First-principles data

C11H21N2O5P in P2_1, no. 4 | r2SCAN+rVV10 | nearest neighbours (H–N): 1.03 Å | nearest neighbours (C–H): 1.09 Å | nearest neighbours (C–O): 1.22 Å | nearest neighbours (C–N): 1.29 Å | nearest neighbours (P–O): 1.48 Å | nearest neighbours (C–C): 1.49 Å
Ba5CaAg4 in C2/m | DFT-r2SCAN | nearest neighbours (Ag–Ag): 2.99 Å | nearest neighbours (Ca–Ag): 3.02 Å | nearest neighbours (Ba–Ag): 3.37 Å